Calculated properties

Task: estimate the DFT-r2SCAN result for the (100) surface plane of PdAl2 (Fm-3m) (2 Al termination above Pd and, on the other side, Pd termination above 2 Al).
Answer: average surface energy 1.56 J/m² and mean direction-averaged surface stress (tensile positive) 1.1 N/m

Experimentally, unstrained BeSe (F-43m) has a band gap of 4.2 eV.
Q: What does DFT-HSE06 give for zinc-blende BeSe (F-43m) (-1.6% biaxial strain in the (110) plane)?
A: The calculated energy gap is 3.32 eV.

Q: What does DFT-r2SCAN give for CaPb2UO6 (P21/c)?
A: The static dielectric constant κ is 37.7.

Q: What does r²SCANh give for Ruddlesden–Popper Sr3Sn2O7 (Cmc21)?
A: The formation energy is -2.57 eV/atom.